Sr4N2S (#63) by r²SCAN => unit-cell volume (28 atoms) 649.9 Å³
Cs4Mg2Pb2As3P (#42) by PET-MAD-S 1.6 (machine-learned potential) => conventional cell volume 1638 Å³, number of formula units Z 4, volume per atom 34.12 Å³
BiFeO3 (bismuth iron oxide) (#6) by CHGNet 0.3.0 (machine-learned potential) (remark: not the ground state) => cell volume V 71.79 Å³, number of formula units Z 1, volume per atom 14.36 Å³
ZrOTe (P4/nmm) by HSE06 => volume of the conventional unit cell (Z = 2) 124.7 Å³, volume per atom 20.78 Å³